DFT (PBEsol) run on WCdMg2Te6 (space group Imm2, no. 44) finished: unit cell volume = 726.6 Å³, number of atoms in the cell = 20
DFT (r2SCAN) run on Cr2W2N3 (space group P-3m1) finished: conventional cell volume = 72.03 Å³, number of atoms in the cell = 7